We ran r2SCAN+rVV10 on Bi3O2S3 (001) (No. 139) (top layer S, then Bi) and found that its calculated forbidden gap width at the crystal surface is 0.52 eV.

When 6H-perovskite Ba3BiRu2O9 (001) (top layer half a layer of Bi, then O) is calculated with r²SCAN, the calculated forbidden gap width at the crystal surface is 0.64 eV.

When the (10-1) surface of CaYCuTe3 (P21/m) (ending in Ca over Te) is calculated with r2SCAN+rVV10, the calculated forbidden gap width at the crystal surface is 0.58 eV.